Computed values

crystal, space group, system, method, remark, result
Sc3InN4, Pmmn, -, DFT-r2SCAN, -, "lowest zone-centre optic mode frequency (negative when imaginary) 96.98 cm^-1; κ_l,avg (300 K) 12.34 W/mK; average lattice thermal conductivity of the isotopically pure crystal at 300 K 12.35 W/mK"
SrSnO3, Imma, "Sr on Sn's site, in the growth that favours it most", r2SCAN with HSE06 band edges, "further charges may be stable; The perfect crystal gains by a distortion that a defect or a carrier set off in another calculation, so it is probably unstable at 0 K, and these numbers are for the undistorted form", defect formation energy at the valence band maximum (q = 0) 4.98 eV; defect formation energy at the valence band maximum (q = -1) 5.54 eV; defect formation energy at the valence band maximum (q = -2) 6.98 eV
amorphous Ge31Se53Te16, -, -, r2SCAN+rVV10, a learned potential made the glass, harmonic vibrational heat capacity per unit mass at 100 K 0.204 J/g·K; harmonic vibrational heat capacity per unit mass at 150 K 0.243 J/g·K; harmonic vibrational heat capacity per unit mass at 200 K 0.262 J/g·K; harmonic vibrational heat capacity per unit mass at 250 K 0.273 J/g·K; harmonic vibrational heat capacity per unit mass at 300 K 0.279 J/g·K; harmonic vibrational heat capacity per unit mass at 400 K 0.285 J/g·K
zinc silicon nitride (ZnSiN₂), R-3m, +2.4% strain applied along the [0001] axis, DFT-PBEsol, -, effective mass of electrons 0.44 m_e